Calculations on Be3B (Pnma) with r2SCAN yield a cell volume (16 atoms) of 121.8 Å³. Calculations on Y3NiAg2 (P4/mmm, #123) with HSE06 yield a cell volume (6 atoms) of 135.3 Å³. Calculations on AgHg2InS4 (I-42m, #121) with PBEsol yield a cell volume of 393.6 Å³ and a number of atoms in the cell of 16. With r2SCAN, we obtain for NaLaZr2O6 (I-42m, #121) a cell volume (20 atoms) of 271.3 Å³. Calculations on PtPdGeSi (Pm, #6) with PBEsol yield a cell volume of 123.1 Å³ and a number of formula units Z of 2. With MACE-MPA-0 (machine-learned potential), we obtain for Rh5Al3 (Cmmm, #65) a cell volume of 222.0 Å³, a number of formula units Z of 2 and a volume per atom of 13.87 Å³. Calculations on ZrMoI2Cl5 (P2/c) with r2SCAN+U yield a cell volume of 668.9 Å³, a number of atoms in the cell of 18 and a volume per atom of 37.16 Å³. Calculations on Mg2SSe (Cm, #8) with vdW-DF-C09 yield a cell volume of 595.7 Å³ and a number of formula units Z of 6. Calculations on InSb-I with PBE yield a cell volume of 292.2 Å³, a number of atoms in the cell of 8 and a volume per atom of 36.52 Å³. With LDA, we obtain for HfWO5 (I4mm, #107) a cell volume of 264.4 Å³ and a number of atoms in the cell of 14. Calculations on HgZn3S2Se2 (P3m1, #156) with MACE-MPA-0 (machine-learned potential) yield a cell volume (8 atoms) of 189.1 Å³. With HSE06, we obtain for Sr7Bi3O2 (I4/mmm) a cell volume of 731.4 Å³, a number of atoms in the cell of 24 and a volume per atom of 30.47 Å³. With PBE, we obtain for GaAl3O6 (Cm, #8) a cell volume of 198.6 Å³, a number of formula units Z of 2 and a volume per atom of 9.930 Å³. With mBEEF, we obtain for Cd2Cu2SiGe (P-6m2) a cell volume (6 atoms) of 104.6 Å³. With r2SCAN+rVV10, we obtain for KAgZrTeSe2 (P2_1/m, #11) a cell volume of 322.2 Å³ and a number of formula units Z of 2. With MACE-MPA-0 (machine-learned potential), we obtain for BaSrZr2O6 (P4/mmm, #123) a cell volume (10 atoms) of 151.0 Å³. Calculations on WMo2Si6 (C222, #21) with PET-OMAD-S (machine-learned potential) yield a cell volume of 238.4 Å³ and a number of formula units Z of 2. With r2SCAN+rVV10, we obtain for K2AgAuCl6 (C2/m, #12) a cell volume (20 atoms) of 531.4 Å³ and a volume per atom of 26.57 Å³. Calculations on LaZrTa5W3 (P4/nmm) with r2SCAN yield a cell volume (20 atoms) of 390.4 Å³. Calculations on chalcopyrite AuInTe2 with r2SCAN yield a cell volume of 533.9 Å³, a number of formula units Z of 4 and a volume per atom of 33.37 Å³. Calculations on rock-salt LaS (Fm-3m) with SCAN yield a cell volume of 202.7 Å³, a number of formula units Z of 4 and a volume per atom of 25.34 Å³. Calculations on PtSeO5 (P3) with r2SCAN+rVV10 yield a cell volume (Z = 6) of 556.5 Å³ and a volume per atom of 13.25 Å³. Calculations on SCl6 (I-4, #82) with r2SCAN+D4 yield a cell volume of 1628 Å³, a number of formula units Z of 8 and a volume per atom of 29.08 Å³. With HSE06, we obtain for Na2C2PN (Pmm2, #25) a cell volume of 122.1 Å³, a number of formula units Z of 1 and a volume per atom of 20.34 Å³.